Compound, Symmetry, Case, Method, Remark, Result
amorphous ZrO (atomic ratio Zr:O = 33.3:66.7), -, "Mg interstitial defect (Mg_i), mean across sites", HSE, this method failed its lab check; a learned potential made the glass; the carrier often lies away from the defect, ε(2+/+) − Ev 4.36 eV; Ec − ε(2+/+) 0.85 eV; ε(+/0) − Ev 4.57 eV; Ec − ε(+/0) 0.64 eV
R-3m KLaTe2(0001) on P63/mmc MoTe2(0001), -, -, r²SCAN+rVV10 with HSE06 band edges, -, valence band offset Ev(KLaTe2) − Ev(MoTe2) 1.09 eV; conduction band offset Ec(KLaTe2) − Ec(MoTe2) 1.84 eV
monoclinic TaNbO2Br4I2, "Cm, No. 8", "uniaxially strained by +1.6% along [001], zero transverse strain", rVV10, -, strain energy per atom 0.610 meV atom⁻¹; longitudinal stress in uniaxial tension (+) or compression (−) 0.418 GPa
Ni3(PO4)2, Cmce, -, r²SCAN+U shifted to the HSE06 gap, -, real part of the refractive index for E ∥ a at 589 nm 1.86; index of refraction for b-polarized light (589 nm) 1.84; nc(589 nm) 1.85
orthorhombic Nd4ZnTe3, "Cmmm, No. 65", -, r²SCAN+rVV10, -, mass density 6.91 g/cm3; ΔE vs. competing phases 20 meV atom⁻¹; electronic density of states at the Fermi level N(EF) 0.38 per eV per atom
Fm-3m Ag(111) on R-3m MgAl2Se4(0001), -, -, r²SCAN+rVV10 with HSE06 band edges, this method failed a lab check: a barrier's change between two metals on one substrate, electron injection barrier 0.245 eV; hole injection barrier 1.71 eV
monoclinic RbCrH2F6, "C2/c, No. 15", -, r²SCAN+U+rVV10, -, energy above the hull (EAH) 45 meV atom⁻¹; mass density 3.22 g/cm3
ZnGa2Te3S, P1, -, r²SCAN+rVV10, -, vibrational free energy at 50 K 27 meV atom⁻¹; vibrational free energy at 100 K 22 meV atom⁻¹; vibrational free energy at 200 K -2 meV atom⁻¹; vibrational free energy at 298 K -36 meV atom⁻¹; vibrational free energy at 600 K -184 meV atom⁻¹; vibrational free energy at 1000 K -440 meV atom⁻¹
orthorhombic KPdPu2S4, "Cmcm, No. 63", -, r²SCAN, -, enthalpy of formation -1.71 eV atom⁻¹
hexagonal MoRu7(11-20) surface, "P-6m2, No. 187", 4.1 Å slab, HSE, -, D(E) averaged from about 0.2 eV below to about 0.2 eV above EF 0.727 states/eV per atom
orthorhombic LaPdGaAl2, "Imm2, No. 44", -, r²SCAN, -, zz component of the La electric-field-gradient tensor in its principal axis system 7.20 ×10²¹ V/m²; La-site field-gradient asymmetry parameter 0.10; La NQCC (absolute value) 35.8 MHz; La NQR frequency ν_NQR (highest line) 7.67 MHz; zz component of the Pd electric-field-gradient tensor in its principal axis system -2.21 ×10²¹ V/m²; Pd-site field-gradient asymmetry parameter 0.52
"amorphous Al-Si-O-N (cation ratio Al:Si = 54:46, N/(N+O) = 0.36)", -, -, HSE, a learned potential made the glass, computed band gap including tail states 4.291 eV
orthorhombic CrSeI, "Cmcm, No. 63", -, r²SCAN+rVV10, -, energy above the hull (EAH) 21 meV atom⁻¹; E_coh per atom 3.36 eV atom⁻¹; mass density 4.86 g/cm3; formation enthalpy with spin-orbit coupling -0.721 eV atom⁻¹
orthorhombic Rb5GeP3(100) surface, "Pnma, No. 62", "Rb-terminated, with Rb beneath", r²SCAN+rVV10, "The ionisation energy lies outside the usual range, so it may be wrong", Δz of surface Rb (positive away from the slab center) -0.28 angstrom
Fm-3m RbCl(110) on P-3m1 CaZn2P2(10-11), -, -, r²SCAN+rVV10, -, work per unit area to separate the interface into two free surfaces 0.412 J/m2; shortest distance across the interface 2.52 angstrom; interface dipole potential step ΔV -1.32 eV
tetragonal Ag2BiGaSe4, "I-4, No. 82", -, HSE, without LO-TO splitting, maximum zone-center phonon frequency (no LO-TO splitting) 224 cm-1